Computed values

Compound  Space group  Functional  Magnetic moment [μB per formula unit]
Co1 Cu1 F6 Rb2  Cmmm  r2SCAN+U  0.00